First-principles data

According to r2SCAN, CoRh3Ga2 (No. 123) has a DOS at the Fermi level of 0.52 per eV per atom.
According to r2SCAN, Sr2MnIr4Ge3 (No. 115) has an electron occupation of the 3d subshell per manganese atom of 5.5, an occupied Mn 3d band center relative to the Fermi level of -3.01 eV, an electron occupation of the 5d subshell per iridium atom of 8.3, an occupied Ir 5d band center relative to the Fermi level of -2.87 eV, an electron occupation of the 4s subshell per germanium atom of 1.5 and an occupied Ge 4s band center relative to the Fermi level of -9.47 eV.
At the LDA level, In2Al3AsBi4 (No. 160) (remark: doubtful: it includes the strain energy of another functional's geometry) shows a formation energy from the elements of 0.06 eV per atom.
At the r2SCAN level, AgIn3Sn (No. 69) shows an electronic density of states N(E_F) with SO coupling of 0.41 per eV per atom.
According to r2SCAN, 4H-SiC has an average QTAIM atomic volume of Si of 4.3 Å³ and an average QTAIM atomic volume of C of 16.4 Å³.
According to r²SCAN+rVV10, La4Ti3O12(01-12) with an InSe(0001) (P63/mmc) overlayer has a work of separation (WoS) of 0.34 J m-2, a closest atomic contact across the interface of 3.14 angstrom and an interfacial dipole energy of 0.36 eV.
According to HSE06, LiTl(IO3)4 (No. 2) has a computed minimum direct energy gap of 3.72 eV, a computed energy gap including spin-orbit interaction of 3.70 eV and a computed minimum direct band gap with spin-orbit coupling of 3.72 eV.
According to r2SCAN, amorphous Si59Ge30B11 oxide (remark: a learned potential made the glass) has a total dielectric constant (electronic + ionic) of 4.125.
At the r2SCAN level, NbVMn2 (No. 123) shows a d ln M/d ln V of 2.29 and a bulk modulus B of 84.4 GPa.
According to LDA, CuAuZnPbSe4 (No. 82) (remark: doubtful: it includes the strain energy of another functional's geometry) has a formation energy from the elements of -0.20 eV per atom.
At the r2SCAN level, the Sr2Rh5B4 (111) surface (No. 69) (a half layer of Rh termination above Sr) shows a change in distance of the outermost Rh atoms from the slab midplane on relaxation of -0.12 angstrom.
At the LDA level, Ba2CaPbSe4 (No. 10) (remark: doubtful) shows an electron effective mass m* of 0.42 m_e.
According to derived from diffusion Monte Carlo on cohesion (with LDA's fixed nodes) and from the RPA on formation and cohesion (on r²SCAN's orbitals), As2Te5 (No. 43) has a RPA underbinding in the cohesive energy of 0.07 eV per atom.
According to r²SCAN+rVV10, Ba2GeSe2S2 (No. 11) has a Pugh's ratio B/G of 1.89, a v_l of 3.54 km s⁻¹, a S-wave velocity V_S of 1.97 km s⁻¹, an average sound speed v_avg of 2.19 km s⁻¹, a Debye characteristic temperature of 213 K and a minimum lattice thermal conductivity κ_min of 0.44 W/(m·K).
According to r2SCAN, TiNi6Al (No. 123) has an elastic constant C11 of 291 GPa, an elastic constant C12 of 163 GPa, an elastic constant C13 of 173 GPa, an elastic constant C33 of 281 GPa, an elastic constant C44 of 147 GPa and an elastic constant C66 of 139 GPa.
According to r2SCAN, AcMg2NbN4 (Pmn21) has an electron occupation of the 2p subshell per nitrogen atom of 4.3 and a centre of gravity of the occupied N 2p states with respect to the top of the valence band of -1.76 eV.
At the HSE06+D3 level, B2Cl3I3 (P-6) (at 0.5 GPa) shows a lowest Γ-point phonon frequency excluding acoustic modes (imaginary reported as negative) of 29.87 cm⁻¹.
According to r2SCAN, ZrRu4Al3 (No. 123) has a free-carrier plasma frequency of 5.1 eV, an rms electron speed at E_F of 0.43 ×10⁶ m/s, a logarithmic average phonon frequency ω_log of 20 meV, a ħω̄_2 of 23 meV, a λ⟨ω²⟩ of 170 meV² and a λ-weighted median phonon energy of 19 meV.
According to PBEsol, YC8 (No. 191) has a lowest Γ-point phonon frequency excluding acoustic modes (imaginary reported as negative) of 154.8 cm⁻¹.
At the r2SCAN level, VNiIr (No. 8) (remark: metallic, and in good metals electrons carry most of the heat) shows a Pugh's ratio B/G of 2.37, a v_l of 5.67 km s⁻¹, a S-wave velocity V_S of 2.95 km s⁻¹, an average sound speed v_avg of 3.30 km s⁻¹, a Debye characteristic temperature of 422 K and a minimum lattice thermal conductivity κ_min of 1.2 W/(m·K).
According to r²SCAN with HSE06 band edges, chlorine at the oxygen position in Ag3BiO3 (No. 80) (site 8b at 0.04 0.28 0.65) (remark: further charges may be stable) has a transition level (1+/1−) above E_v of 2.01 eV and a transition level (1+/1−) below E_c of 0.61 eV.
According to PBEsol, Ag2TaAsO6 (No. 2) (remark: without LO-TO splitting) has an ω_max(Γ) of 887 cm⁻¹.
According to r2SCAN, Cu3Au4Ga2 (C2/m) has a Re ε_r at 633 nm wavelength of -12 and an imaginary dielectric function ε_2(633 nm) of 9.8.
According to r2SCAN, La4Pt3Au (No. 25) has a lightness in the CIE L*a*b* color space of 68, an a* coordinate in CIELAB color space of 5, a CIELAB yellow-blue coordinate b* of -4 and a CIELAB chroma C* of 7.
At the r2SCAN level, FeNiAg2 (P4mm) (on the lattice of FeNiCu2) shows a computed band gap E_g of 0.00 eV.
According to r²SCAN+rVV10, C4H4Mo2N2O6 (Pbca) has an electron effective mass m* of 0.49 m_e.
According to HSE06, the AgAlO2 (100) surface (No. 33) (13.4 Å film) has a mean nearest-neighbour distance of 1.864 angstrom, a geometric slab thickness excluding atomic radii of 12.22 angstrom and a minimum distance between any two atoms of 1.688 angstrom.
According to r2SCAN, Dy4Ti3SnO14 (No. 166) has a volume per atom of 11.9 Å³/atom.
At the r2SCAN level, Zr3NiIr2ZnGa2 (No. 38) shows a plasma energy ħω_p of 3.30 eV, a √⟨v_F²⟩ of 3.62 ×10⁵ m/s, an interconnect figure of merit ρλ of 18.5 ×10⁻¹⁶ Ω m², a minimum plasma frequency of 2.01 eV, a maximum plasma frequency of 4.86 eV and a product of bulk resistivity and mean free path (ρ_0λ) along the optimal axis of 9.52 ×10⁻¹⁶ Ω m².
According to r2SCAN, IrSiSe (P21/c) has a F_vib including zero-point energy at 50 K of 44 meV per atom, a F_vib including zero-point energy at 100 K of 42 meV per atom, a F_vib including zero-point energy at 200 K of 29 meV per atom, a F_vib including zero-point energy at 298 K of 6 meV per atom, a F_vib including zero-point energy at 600 K of -103 meV per atom and a F_vib including zero-point energy at 1000 K of -307 meV per atom.
At the r²SCAN+rVV10 level, melt-quenched amorphous Ge5Se95 (remark: a learned potential made the glass; its conductivities tend to be high) shows a Cahill-Watson-Pohl minimum thermal conductivity at T = 300 K of 0.22 W/(m·K), a Cahill–Pohl κ_min in the high-temperature limit of 0.23 W/(m·K), a longitudinal speed of sound of 1.94 km s⁻¹ and a shear wave speed of 1.03 km s⁻¹.
According to HSE06 + spin-orbit coupling, free carriers (electrons) in BaTaF7 (No. 11) (remark: The electrons are so heavy that they may hop rather than move in bands, which the calculation assumes) has a Seebeck coefficient (1e+18 cm⁻³ doping, 900 K) of -841 μV K⁻¹, a Seebeck coefficient (1e+19 cm⁻³ doping, 900 K) of -643 μV K⁻¹, a Seebeck coefficient (1e+20 cm⁻³ doping, 900 K) of -444 μV K⁻¹ and a Seebeck coefficient (1e+21 cm⁻³ doping, 900 K) of -244 μV K⁻¹.